## Zr2AgNaF11 (No. 2)
r2SCAN meta-GGA results
N_v at 300 K: 1.3e+21 cm⁻³
ΔE to next VB (same spin): 0.90 eV
E_VBM − E_VBM(opposite spin): 0.21 eV

## AmKSe4 (No. 125), at a temperature of 300 K
r²SCAN+rVV10 results
50% quantile of the κ_L-weighted phonon frequency distribution for a 100 nm grain size: 47 1/cm
90% quantile of the κ_L-weighted phonon frequency distribution for a 100 nm grain size: 105 1/cm

## lutetium orthoniobate (No. 13), magnesium-for-lutetium substitution
r²SCAN with HSE06 band edges results
remark: further charges may be stable
zero-phonon line for electron capture in charge state 0: 4.23 eV
d_FC (electron capture, initial charge state 0): 1.25 eV
mean phonon energy E_ph for capture of an electron by the 0 charge state: 59 meV
HR factor S, lower limit (e⁻ capture, charge state 0): 21.2
classical electron capture barrier for charge state 0: 1.76 eV
emission peak energy for radiative electron capture in charge state 0: 2.97 eV

## In2CdSiAs2P2 (No. 42)
r2SCAN meta-GGA results
harmonic mean of the directional hole effective masses: 0.277 m₀
highest Γ-point phonon frequency of the simulation cell: 441.0 1/cm
ΔE_mix vs. I-42m CdIn2SiAs4 and I-42m CdIn2SiP4: 6.036 meV per atom

## Re4NdSi2 (No. 58)
DFT (PBEsol) results
superconducting critical temperature T_c at μ* = 0.10 without 4f magnetic moments: 1.4 K
superconducting critical temperature T_c at μ* = 0.16 without 4f magnetic moments: 0.36 K

## RuLaC2 (No. 63)
r2SCAN meta-GGA results
shear modulus μ: 81.1 GPa
Young's modulus: 208 GPa
ν: 0.28
density: 7.64 g cm⁻³
bulk modulus B: 155 GPa
elastic anisotropy index Aᵁ: 0.98

## ScHfPdCu (F-43m)
r2SCAN meta-GGA results
bare conduction-electron plasma energy E_p: 4.42 eV
position of the lowest plasmon resonance: 12.78 eV
LSPR quality factor −ε′/ε″ (λ = 633 nm): 0.64
solar absorptance α_s (opaque): 40 %
fraction of daylight transmitted by a 10-nm-thick film: 54 %
mean imaginary dielectric constant ε₂ due to interband transitions at wavelengths of 800 to 2500 nm: 30

## β-silver gallate, zinc-for-gallium substitution, 1 of 8 replaced
AM05 results
remark: doubtful: it includes the strain energy of another functional's geometry
energy of substitution: 2.3 eV

## FeO (P21/c)
r2SCAN meta-GGA results
density: 5.37 g cm⁻³
E_hull (compound itself excluded from the hull): 187 meV per atom
cohesion energy: 5.00 eV atom⁻¹
experimental value: FeO (Fm-3m): cohesive energy = 932 kJ/mol (heats of formation); FeO (wüstite, NaCl type, Fm-3m): density = 5.7 g/cm³ (iron-deficient Fe1-xO)

## Ta2MnZnO8 (No. 5)
HSE06 hybrid DFT results
largest absolute integrated magnetization in any Mn atomic sphere: 2.58 Bohr magnetons

## K5AgP2 (P63/mmc)
r²SCAN+rVV10 results
energy separation between the two highest valence bands: 0.00 eV

## PtNb2Se2S4 (No. 12), at a temperature of 600 K
r²SCAN+rVV10 results
remark: metallic, and in good metals electrons carry most of the heat; the lattice part leaves out scattering by electrons, so may be too high
κ_L: 6.8 W/mK
κ_lat without phonon-isotope scattering: 6.9 W/mK
phonon thermal conductivity for a grain size of 100 nm: 4.5 W/mK
phonon thermal diffusivity D_ph: 3.4 mm²/s
volumetric heat capacity at constant volume: 1.98 MJ/(m³ K)
mode-heat-capacity-weighted average anharmonic linewidth as a percentage of frequency: 1.8